CdZn3Se3Te (Cm), +3% uniaxial strain along [001]
functional: DFT-PBEsol
theoretical bandgap energy: 0.19 eV

intermetallic Nb$_6$FeNi (#200)
functional: DFT (r2SCAN)
magnetization M: 0.00 μB/atom